Simulation summary

Ag$_{2}$Pb$_{2}$NpO$_{6}$ in C2/m by r²SCAN+U => energy above the hull (EAH) 79 meV/atom, D$_{calc}$ 7.21 g/cm³
C$_{3}$H$_{2}$F$_{3}$N in P2$_{1}$2$_{1}$2$_{1}$ by r²SCAN+rVV10 => heat of formation -0.67 eV per atom
Ti$_{2}$CuIn in P4/mmm by HSE06 (remark: doubtful) => total magnetic moment per atom 0.50 Bohr magnetons per atom
Zr$_{4}$C$_{2}$TeSe in P-6m2 by r²SCAN => heat of formation -1.22 eV per atom
CsKZrS$_{3}$ in C2/c, substitutional F impurity at the S site, site 4e at 0 0.79 0.25, in the growth that favours it most by r²SCAN+rVV10 with HSE06 band edges (remark: further charges may be stable) => E$_{form}$ (E$_{F}$ at midgap) -0.28 eV
Y$_{2}$(CO$_{3}$)$_{3}$ in I2$_{1}$3, substitutional Ca impurity at the Y site by HSE06 (remark: further charges may be stable) => E(0/−1) - E$_{VBM}$ 1.05 eV, E$_{CBM}$ - E(0/−1) 6.68 eV
Y2Ni6SiB in R-3m by r²SCAN => product of resistivity and electron mean free path along the least favourable axis 22.5 ×10⁻¹⁶ Ω m²
YCF$_{7}$ in P2$_{1}$/c by r²SCAN+rVV10 => total magnetic moment per atom 0.00 Bohr magnetons per atom